DFT results

When MgScIrNi [F4̄3m] is calculated with SOGGA, the volume of the conventional unit cell (16 atoms) is 238.6 Å³. We ran GGA-PBEsol on Ba4B11O20F [Cmc21] and found that its volume of the conventional unit cell (144 atoms) is 1735 Å³. We ran MACE-MPA-0 (machine-learned potential) on Li₂TaNbO₆ [R3] and found that its volume of the conventional unit cell (hexagonal axes) is 329.3 Å³, its number of atoms in the cell is 30 and its volume per atom is 10.98 Å³. When 2H-WSSe [P6₃mc] is calculated with GFN1-xTB (tight binding) (remark: doubtful: it relaxed to a cell whose proportions differ from the given one's by over 8%), the volume of the conventional unit cell is 106.6 Å³ and the number of formula units Z is 2. When Cu₃Sc₂(SeO₃)₆ [P2₁/c] is calculated with r2SCAN meta-GGA, the volume of the conventional unit cell (Z = 2) is 828.8 Å³ and the volume per atom is 14.29 Å³. We ran GGA-PBE on Cs₂HfTe₃ [C2/m] and found that its volume of the conventional unit cell (Z = 4) is 1326 Å³. We ran r2SCAN meta-GGA on NaReO₄ [I4₁/a] and found that its volume of the conventional unit cell is 330.7 Å³ and its number of formula units Z is 4. We ran HISS+SOC on InSiGe₂C₃N [Pm] and found that its volume of the conventional unit cell is 95.80 Å³ and its number of atoms in the cell is 8. We ran GGA-PBEsol on ordered MnSe₀.₅Te₀.₅ [P3m1] (remark: not the ground state) and found that its volume of the conventional unit cell (4 atoms) is 109.6 Å³. When Ni₂PtPd [P4/mmm] is calculated with MACE-MPA-0 (machine-learned potential), the volume of the conventional unit cell is 53.29 Å³, the number of atoms in the cell is 4 and the volume per atom is 13.32 Å³. When Ba₃S₂Te [P3̄m1] is calculated with r2SCAN meta-GGA, the volume of the conventional unit cell is 218.8 Å³ and the number of atoms in the cell is 6. We ran GGA-PBEsol on CaLi [Pm3̄m] and found that its volume of the conventional unit cell (2 atoms) is 61.14 Å³ and its volume per atom is 30.57 Å³.